[r2SCAN meta-GGA] CaYIr₂Ga [Imm2]: ΔE_hull = 3 meV/atom, cohesive energy per atom = 5.45 eV per atom, total DOS at the Fermi energy = 0.55 per eV per atom, unenhanced Sommerfeld coefficient γ = 6.45 mJ/(mol K²), ρ = 9.61 g cm⁻³, formation energy E_f calculated with spin–orbit coupling (SOC) = -0.775 eV per atom
[r2SCAN+rVV10] Pr10C4Br15 [P-1]: ΔE_hull = 0.0 meV/atom, total DOS at the Fermi energy = 0.12 per eV per atom, unenhanced Sommerfeld coefficient γ = 7.8 mJ/(mol K²), ρ = 5.15 g cm⁻³
[r2SCAN meta-GGA] Y₁₀PtIn₃ [P6₃/mmc]: ΔE_hull = 8 meV/atom, cohesive energy per atom = 4.41 eV per atom, total DOS at the Fermi energy = 0.64 per eV per atom, unenhanced Sommerfeld coefficient γ = 21.0 mJ/(mol K²), ρ = 5.78 g cm⁻³, formation energy E_f calculated with spin–orbit coupling (SOC) = -0.545 eV per atom
[r2SCAN meta-GGA] Ca₃Ga₃Sn₂O₁₂ [Ia3̄d]: ΔE_hull = 16 meV/atom, cohesive energy per atom = 5.13 eV per atom, total DOS at the Fermi energy = 0.55 per eV per atom, unenhanced Sommerfeld coefficient γ = 26.2 mJ/(mol K²), ρ = 5.05 g cm⁻³, formation energy E_f calculated with spin–orbit coupling (SOC) = -2.362 eV per atom
[r2SCAN meta-GGA] ScRu₃Al₂ [Cmmm]: ΔE_hull = 9 meV/atom, cohesive energy per atom = 5.67 eV per atom, total DOS at the Fermi energy = 0.83 per eV per atom, unenhanced Sommerfeld coefficient γ = 11.70 mJ/(mol K²), ρ = 7.78 g cm⁻³
[r2SCAN meta-GGA] Pd₅Cu₂Sn [I4/mmm]: ΔE_hull = 67 meV/atom, cohesive energy per atom = 4.19 eV per atom, total DOS at the Fermi energy = 0.39 per eV per atom, unenhanced Sommerfeld coefficient γ = 7.28 mJ/(mol K²), ρ = 10.88 g cm⁻³, formation energy E_f calculated with spin–orbit coupling (SOC) = -0.241 eV per atom
[r2SCAN meta-GGA] PdAuSn₄ [P4/mmm]: ΔE_hull = 34 meV/atom, cohesive energy per atom = 3.61 eV per atom, total DOS at the Fermi energy = 0.39 per eV per atom, unenhanced Sommerfeld coefficient γ = 5.52 mJ/(mol K²), ρ = 8.94 g cm⁻³, formation energy E_f calculated with spin–orbit coupling (SOC) = -0.186 eV per atom
[r2SCAN meta-GGA] Zr₄SiN₂ [Cmcm]: ΔE_hull = 67 meV/atom, cohesive energy per atom = 6.71 eV per atom, total DOS at the Fermi energy = 0.42 per eV per atom, unenhanced Sommerfeld coefficient γ = 6.93 mJ/(mol K²), ρ = 6.50 g cm⁻³
[r2SCAN meta-GGA] Ca₂AuZn₄Si₃ [P4̄m2]: ΔE_hull = 66 meV/atom, cohesive energy per atom = 3.12 eV per atom, total DOS at the Fermi energy = 0.23 per eV per atom, unenhanced Sommerfeld coefficient γ = 5.4 mJ/(mol K²), ρ = 5.72 g cm⁻³, formation energy E_f calculated with spin–orbit coupling (SOC) = -0.378 eV per atom
[r2SCAN meta-GGA] YPd2Zn5 [Immm]: ΔE_hull = 93 meV/atom, cohesive energy per atom = 2.91 eV per atom, total DOS at the Fermi energy = 0.37 per eV per atom, unenhanced Sommerfeld coefficient γ = 7.04 mJ/(mol K²), ρ = 7.71 g cm⁻³
[r2SCAN meta-GGA] Sc2FeAl [P4/mmm]: ΔE_hull = 78 meV/atom, cohesive energy per atom = 4.32 eV per atom, total DOS at the Fermi energy = 0.75 per eV per atom, unenhanced Sommerfeld coefficient γ = 7.08 mJ/(mol K²), ρ = 3.96 g cm⁻³
[r2SCAN meta-GGA] Ni₂Zn₃In [P6/mmm]: ΔE_hull = 88 meV/atom, cohesive energy per atom = 2.82 eV per atom, total DOS at the Fermi energy = 0.45 per eV per atom, unenhanced Sommerfeld coefficient γ = 6.36 mJ/(mol K²), ρ = 8.36 g cm⁻³